Within r2SCAN, AlGaCdS$_4$ (I$\bar{4}$, #82) is found to have an electron effective mass of 0.27 electron masses. SnBaTl$_2$Te$_4$ (I$\bar{4}$2m, #121) was studied in r2SCAN with the gap of HSE06, with independent particles, where its highest principal long-wave refractive index equals 3.21 and its energy of the single oscillator that stands for its dispersion equals 3.3 eV. Al$_2$PdPt$_3$Y$_2$ (P3m1, #156) (-1.5% uniaxial strain along [0001], other dimensions held) was studied in r2SCAN, where its density of states within about 0.2 eV of the Fermi level equals 0.508 states/eV per atom, its energy relative to the unstrained cell equals 2.343 meV/atom and its uniaxial stress, positive in tension equals -2.732 GPa. Within r2SCAN + spin-orbit coupling, Fe5Pt4Au (P4/mmm) is found to have an orbital moments (spins along c, Au) of 0.027 μB and an orbital moments (spins along a, Au) of 0.043 μB. Ge in place of Al or In at the interface of In0.5Al0.5As on InP(001) (1.43×10¹⁴ per cm²) was studied in r2SCAN, where its energy relative to the main interface site (in place of Al, in the interior of In0.5Al0.5As) equals 0.06 eV and its energy relative to the main interface site (in place of In, in the interior of In0.5Al0.5As) equals 0.00 eV. Within r2SCAN+rVV10, AcCeCs$_2$S$_4$ (P2/m, #10) is found to have a nearest neighbours (Ce–S) of 2.90 Å, a nearest neighbours (Ac–S) of 2.99 Å and a nearest neighbours (Cs–S) of 3.50 Å. Fm-3m Co(100) on R-3c InF3(10-14), fit 2 was studied in r2SCAN+rVV10 with HSE06 band edges (remark: this method failed a lab check: a barrier's change between two metals on one substrate), where its electron barrier equals 1.52 eV and its hole barrier equals 4.92 eV. GdAu3O6 (P-3) was studied in PBE0 (remark: the magnetic order is undecided), where its largest atomic moment equals 6.90 μB, its magnetisation equals 0.60 T and its lead of parallel spins over the best other order equals 0.0 meV per magnetic atom. Within r2SCAN, SnCd$_2$SiAs$_4$ (I$\bar{4}$, #82) is found to have a volume of 26.1 Å³ per atom. Within AM05, Ti2GeSi (Amm2) is found to have a formation energy of -0.43 eV per atom. K2Zn3F8 (C2/m) was studied in HSE06, where its calculated band gap equals 6.68 eV. Within SevenNet-0 (machine-learned potential), a neutral Lu vacancy in C15 Rh$_2$Lu (Fd$\bar{3}$m, #227) (24-atom cell, Lu-rich) is found to have a formation energy of 3.18 eV. MoEu$_2$CaO$_6$ (P2$_1$/c, #14) was studied in r2SCAN, where its resistivity times mean free path along worst axis equals 367 ×10⁻¹⁶ Ω m² and its spin polarisation of current equals 100 %. Al2SbP (I-42d) was studied in HSE06 + spin-orbit coupling, where its undoped conductivity over relaxation time (900 K) equals 0.00020 ×10¹⁸ per Ω m s. Within r2SCAN+rVV10, chalcopyrite SnCdSb$_2$ (+2.4% biaxial strain in the (100) plane) is found to have an energy relative to the unstrained cell of 6.411 meV/atom and a mean in-plane stress, positive in tension of 1.226 GPa. BiGa$_2$AlB$_4$O$_{12}$ (C2, #5) was studied in r2SCAN shifted to the HSE06 gap + spin-orbit coupling, where its refractive index at long wavelengths equals 1.90, its electronic permittivity equals 3.60, its refractive index at 589 nm equals 1.94, its birefringence at long wavelengths equals 0.083, its birefringence at 589 nm equals 0.089 and its Abbe number equals 34. Within r2SCAN+rVV10, CdBa$_2$Te$_3$ (Pnma, #62) is found to have a magnetic moment of 0.00 μB per atom. Within r2SCAN, AgSO$_3$ (P2$_1$/c, #14) is found to have a shear modulus of 5.2 GPa, a Young's modulus of 14.0 GPa, a Poisson ratio of 0.35, a density of 4.10 g/cm³, a hydrostatic bulk modulus of 14.9 GPa and a universal anisotropy index of 0.98. SnPdNb$_2$ (P2$_1$/m, #11) was studied in r2SCAN, where its interband ε2 (0.5 eV) equals 80, its interband ε2 (0.75 eV) equals 64, its interband ε2 (1 eV) equals 51, its interband ε2 (1.25 eV) equals 37, its interband ε2 (1.5 eV) equals 32 and its interband ε2 (2 eV) equals 26. Within r2SCAN, SrCaAu2Zn2 (P-3m1) is found to have a shear modulus of 18.3 GPa, a Young's modulus of 49.5 GPa, a Poisson ratio of 0.35, a density of 7.72 g/cm³, a hydrostatic bulk modulus of 50.0 GPa and a universal anisotropy index of 0.41. PtPdMgSc (F$\bar{4}$3m, #216) was studied in r2SCAN, where its reflectance (450 nm) equals 35 %, its reflectance (550 nm) equals 57 %, its reflectance (633 nm) equals 68 % and its reflectance (650 nm) equals 69 %. Within OFR2, chalcopyrite FeAgSe$_2$ (I$\bar{4}$2d, #122) is found to have a volume of 23.1 Å³ per atom. Within r2SCAN+rVV10 with HSE06 band edges, ScS(100) (Fm$\bar{3}$m) on a MgGeAs$_2$(001) (I$\bar{4}$2d) substrate (remark: this method failed a lab check: a barrier's change between two metals on one substrate) is found to have an electron barrier of 1.23 eV and a hole barrier of 0.28 eV. Within r2SCAN, MnYSiN (P4/nmm, #129) is found to have an electrons per atom (filled shells, N 2p) of 4.2 and a band centre from the Fermi level (filled shells, N 2p) of -4.28 eV. Within HSE06 + spin-orbit coupling, electrons in Na4B2O5 (C2/c) is found to have a Seebeck coefficient at 300 K (doping 1e+18 per cm³) of -412 μV/K, a Seebeck coefficient at 300 K (doping 1e+19 per cm³) of -220 μV/K and a Seebeck coefficient at 300 K (doping 1e+20 per cm³) of -72 μV/K. Within r2SCAN, NiGdLiGe (F$\bar{4}$3m, #216) is found to have an energy above hull of 79 meV/atom, a cohesive energy of 4.06 eV/atom and a density of 7.80 g/cm³. Within r2SCAN+rVV10 with HSE06 band edges, a Zn vacancy in BeZnTe$_2$ (Pmn2$_1$, #31) (in the growth that favours it most) (remark: further charges may be stable) is found to have a formation energy with Fermi level in mid gap of -0.21 eV. Within r2SCAN, PdSc$_3$Ge$_3$ (C2/m, #12) is found to have a resistivity times mean free path along worst axis of 34.7 ×10⁻¹⁶ Ω m². Within r2SCAN, Sc(TeO$_{3}$)F (Pnna, No. 52) is found to have a field gradient Vzz (Te) of -47.6 ×10²¹ V/m², a field gradient's asymmetry (Te) of 0.15, a field gradient Vzz (F) of 5.12 ×10²¹ V/m² and a field gradient's asymmetry (F) of 0.01. In$_2$Mg$_2$Ca$_2$Sr (R$\bar{3}$m, #166) was studied in r2SCAN, where its electrons per atom (filled shells, In 5s) equals 1.6, its band centre from the Fermi level (filled shells, In 5s) equals -5.40 eV, its electrons per atom (filled shells, In 5p) equals 4.0 and its band centre from the Fermi level (filled shells, In 5p) equals -1.28 eV. Within PBEsol, CrZrSb (Pnma, #62) (+1.6% uniaxial strain along [010]) is found to have a largest spin moment on one atom of 2.516 μB, an energy relative to the unstrained cell of 1.657 meV/atom and a uniaxial stress, positive in tension of 1.759 GPa. Within r2SCAN, Zn$_2$RuSc$_8$ (C2/m, #12) is found to have an electrons per atom (filled shells, Sc 3d) of 1.9, a band centre from the Fermi level (filled shells, Sc 3d) of -1.42 eV, an electrons per atom (filled shells, Ru 4d) of 7.5, a band centre from the Fermi level (filled shells, Ru 4d) of -2.42 eV, an electrons per atom (filled shells, Zn 3d) of 9.9 and a band centre from the Fermi level (filled shells, Zn 3d) of -7.36 eV.